DFT results

Task: estimate the PET-OMat-S (machine-learned potential) result for Hg1 Li2 S3 Se1 Si1 (P1, No. 1).
Answer: energy relative to the Cm order with 67% unlike pairs 2.456 meV/atom